Calculated properties

When perovskite PdLaO3 is calculated with r²SCAN, the elastic stiffness constant C44 is 42.1 GPa, the elastic stiffness constant C55 is 17.5 GPa and the elastic stiffness constant C66 is 58.3 GPa.